DFT results

According to r2SCAN, Co2 Fe1 Rh9 (P4/mmm) has a shear modulus G of 119 GPa, a modulus of elasticity of 307 GPa, a transverse contraction ratio of 0.29, a calculated density of 11.4 g/cm³, a bulk modulus of elasticity of 249 GPa and a universal anisotropy of 0.92.